Calculations on Na₄EuGe₂Te₆ [#5] with r2SCAN+rVV10 yield a volume of the conventional unit cell of 812.2 Å³ and a number of atoms in the cell of 26.
Calculations on CaSiN₂ [#122] with DFT (PBE) yield a cell volume V of 196.0 Å³, a number of formula units Z of 4 and a volume per atom of 12.25 Å³.
With r2SCAN+U, we obtain for K₃MnBrF₆ [#127] a cell volume V of 411.4 Å³ and a number of formula units Z of 2.
Calculations on Ba₄Ta₄O₁₁ [#123] with DFT (r2SCAN) yield a volume of the unit cell of 273.0 Å³, a number of atoms in the cell of 19 and a volume per atom of 14.37 Å³.